Computed values

We ran PBEsol+DMFT on cubic TaRh2Cu in #225 and found that its electronic heat capacity coefficient γ is 2.732 mJ/(mol K²). We ran PBEsol+DMFT on trigonal Hf2PdNi3Al2 in #156 and found that its electronic heat capacity coefficient γ is 13.512 mJ/(mol K²). When tetragonal MnGa2 in #139 is calculated with PBEsol+DMFT, the electronic heat capacity coefficient γ is 30.42 mJ/(mol K²). When triclinic Mg2HfTiP4 in #2 is calculated with PBEsol+DMFT, the electronic heat capacity coefficient γ is 4.104 mJ/(mol K²). When orthorhombic Nb2CoAl3 in #65 is calculated with PBEsol+DMFT, the electronic heat capacity coefficient γ is 17.460 mJ/(mol K²). When Ti3InN in Pm-3m is calculated with PBEsol+DMFT, the electronic heat capacity coefficient γ is 14.810 mJ/(mol K²). When monoclinic HfTiAu2 in #12 is calculated with PBEsol+DMFT, the electronic heat capacity coefficient γ is 27.020 mJ/(mol K²). We ran PBEsol+DMFT on the orthorhombic TiTaB3(001) surface in #63 (6.1 Å thick) and found that its electronic heat capacity coefficient γ is 4.980 mJ/(mol K²). When TaNi2B4 in Immm (at 4.5 GPa) is calculated with PBEsol+DMFT, the electronic heat capacity coefficient γ is 6.755 mJ/(mol K²). When tetragonal SrNi2Si2 in #139 is calculated with PBEsol+DMFT, the electronic heat capacity coefficient γ is 7.615 mJ/(mol K²). When tetragonal Zr4CoAg in #123 is calculated with PBEsol+DMFT, the electronic heat capacity coefficient γ is 19.368 mJ/(mol K²). When orthorhombic Ca3CrN3 in #63 (at the lattice parameters of Ca3TiN3) is calculated with PBEsol+DMFT, the electronic heat capacity coefficient γ is 32.081 mJ/(mol K²). We ran PBEsol+DMFT on TiHgSe2 in R3m and found that its electronic heat capacity coefficient γ is 3.288 mJ/(mol K²). When La2Ag3NiAl2 in P3m1 is calculated with PBEsol+DMFT, the electronic heat capacity coefficient γ is 16.032 mJ/(mol K²). We ran PBEsol+DMFT on monoclinic Ti2AgAu in #10 (2/2 SL) and found that its electronic heat capacity coefficient γ is 27.656 mJ/(mol K²). We ran PBEsol+DMFT on tetragonal Ti6RuCu in #139 and found that its electronic heat capacity coefficient γ is 20.424 mJ/(mol K²). We ran PBEsol+DMFT on orthorhombic Ti5VSn2O2 in #38 (at a pressure of 9 GPa) and found that its electronic heat capacity coefficient γ is 21.87 mJ/(mol K²). When trigonal Ru2IrO6 in #164 (+1.6% biaxial strain parallel to (0001)) is calculated with PBEsol+DMFT, the electronic heat capacity coefficient γ is 10.584 mJ/(mol K²). We ran PBEsol+DMFT on the tetragonal IrRh2Zn(100) surface in #139 (3.8 Å thick) and found that its electronic heat capacity coefficient γ is 16.480 mJ/(mol K²). When rhombohedral Mg2CoZn3 in #166 (shear strain of +3.6% between the [11-20] and [1-100] directions) is calculated with PBEsol+DMFT, the electronic heat capacity coefficient γ is 10.788 mJ/(mol K²). When tetragonal Ni7Ga in #139 is calculated with PBEsol+DMFT, the electronic heat capacity coefficient γ is 79.848 mJ/(mol K²). When trigonal Co7Ni2Cu in #156 (at a pressure of 12 GPa) is calculated with PBEsol+DMFT, the electronic heat capacity coefficient γ is 115.1 mJ/(mol K²). When a (110)-cut slab of V3W6Cr2 (about 8 Å thick, orientation given in the ordered crystal's axes, with molybdenum in place of the outermost chromium) is calculated with PBEsol+DMFT, the electronic heat capacity coefficient γ is 24.72 mJ/(mol K²). We ran PBEsol+DMFT on triclinic Ba2MnN3 in #2 and found that its electronic heat capacity coefficient γ is 8.298 mJ/(mol K²).